First-principles data

## MnInCr2O6 in P1
r²SCAN+U results
isochoric heat capacity (50 K): 16 J/(mol K)
isochoric heat capacity (100 K): 59 J/(mol K)
isochoric heat capacity (200 K): 141 J/(mol K)
isochoric heat capacity (298 K): 186 J/(mol K)
isochoric heat capacity (600 K): 230 J/(mol K)
isochoric heat capacity (1000 K): 242 J/(mol K)

## TiGaGe in Cmcm
PBEsol+DMFT at 600 K with a fixed double counting results
magnetic ions' share of the states at the poorer edge of the gap by DMFT, taken as 0 if there is no gap or a wide band sets it: 0.00 %
electronic heat capacity coefficient by DMFT: 4.41 mJ/(mol K²)

## amorphous GeSeS (atomic ratio Ge:Se:S = 33:30:37)
r²SCAN+rVV10 results
remark: a learned potential made the glass
vibrational entropy at 300 K: 4.13 k_B per atom
zero-point energy: 36.8 meV/atom

## Cu3Sn:Pt,Zn (3 Pt_Cu per 30 Cu sites, 3 Zn_Sn per 10 Sn sites)
r²SCAN results
volume change on forming from the elements: -7.29 %
heat of formation: -0.0813 eV/atom
energy above competing phases: 0.055 eV/atom

## NaBa3TaS6 in R-3c
r²SCAN+rVV10 results
isochoric heat capacity (50 K): 87 J/(mol K)
isochoric heat capacity (100 K): 174 J/(mol K)
isochoric heat capacity (200 K): 239 J/(mol K)
isochoric heat capacity (298 K): 257 J/(mol K)
isochoric heat capacity (600 K): 270 J/(mol K)
isochoric heat capacity (1000 K): 273 J/(mol K)

## Ca2Ni2Al3 in C2/m
r²SCAN results
energy above hull: 21 meV/atom
cohesive energy: 3.92 eV/atom
states at Fermi level: 0.39 per eV per atom
unenhanced Sommerfeld coefficient: 6.37 mJ/(mol K²)
density: 3.53 g/cm³

## chromium germanium carbide (Cr2GeC) in P63/mmc, double counting: fixed, bands: pbesol, kelvin: 600
PBEsol+DMFT at 600 K with a fixed double counting, paramagnetic results
paramagnet's gap by DMFT: 0.0 eV
mass enhancement by DMFT: 1.72
electronic heat capacity coefficient γ by DMFT, per formula unit: 17.2 mJ/(mol K²)
paramagnet's largest lasting local moment along one axis by DMFT: 0.78 μB
largest instantaneous local moment along one axis by DMFT: 2.14 μB
experiment: Cr2GeC (Cr2AlC type, P63/mmc): band gap 0 eV (a metal, no gap), Sommerfeld coefficient 26.12 mJ/(mol K²) (specific heat)

## ZrTa14W in Cmmm
r²SCAN results
energy above hull: 54 meV/atom
cohesive energy: 7.78 eV/atom
states at Fermi level: 1.26 per eV per atom
unenhanced Sommerfeld coefficient: 47.7 mJ/(mol K²)
density: 16.08 g/cm³
formation energy with spin-orbit coupling: 0.031 eV/atom

## RhAsSe in P213
GGA-PBEsol results
lowest optical phonon at the zone centre (negative if imaginary): 122.9 cm⁻¹
mean linear thermal expansion coefficient at 300 K: 6.975 10⁻⁶/K
mean Grüneisen parameter at 300 K: 1.456
heat capacity at constant pressure at 300 K: 69.33 J/(mol K)
entropy at 298.15 K: 82.77 J/(mol K)

## CaAlGeF in P4/nmm
r²SCAN results
vibrational entropy (50 K): 8.0 J/(mol K)
vibrational entropy (100 K): 31.2 J/(mol K)
vibrational entropy (200 K): 77.6 J/(mol K)
vibrational entropy (298 K): 112.0 J/(mol K)
vibrational entropy (600 K): 178.0 J/(mol K)
vibrational entropy (1000 K): 228.4 J/(mol K)

## L12 ScPt3
r²SCAN, harmonic results
ratio of the lowest phonon gap's upper edge to its lower (1 if there is no gap) by r2SCAN: 1.18
zero-point energy by r2SCAN: 27.3 meV per atom
vibrational entropy at 298 K by r2SCAN: 144.8 J/(mol K)

## BaMn3(P2O7)2 in P21/c
r²SCAN+U results
isochoric heat capacity (50 K): 62 J/(mol K)
isochoric heat capacity (100 K): 165 J/(mol K)
isochoric heat capacity (200 K): 293 J/(mol K)
isochoric heat capacity (298 K): 367 J/(mol K)
isochoric heat capacity (600 K): 477 J/(mol K)
isochoric heat capacity (1000 K): 519 J/(mol K)

## FeSi-type RhSn
PBEsol+DMFT results
electronic heat capacity coefficient γ: 1.388 mJ/(mol K²)

## BaAu6Sn2 in P4/mmm
r²SCAN results
energy above hull: 52 meV/atom
cohesive energy: 3.56 eV/atom
states at Fermi level: 0.26 per eV per atom
unenhanced Sommerfeld coefficient: 5.58 mJ/(mol K²)
density: 12.64 g/cm³
formation energy with spin-orbit coupling: -0.319 eV/atom

## Rh4Ni in R-3m
PBEsol+DMFT results
electronic heat capacity coefficient γ: 24.530 mJ/(mol K²)

## TlSn2Br6 in C2/m
r²SCAN+rVV10 results
energy above hull: 91 meV/atom
cohesive energy: 2.79 eV/atom
states at Fermi level: 0.13 per eV per atom
unenhanced Sommerfeld coefficient: 2.79 mJ/(mol K²)
density: 4.79 g/cm³
formation energy with spin-orbit coupling: -0.748 eV/atom